Task: estimate the r2SCAN result for In5AlAs6 (space group R3, No. 146).
Answer: cell volume (hexagonal axes) 987.6 Å³, number of atoms in the cell 36 and volume per atom 27.43 Å³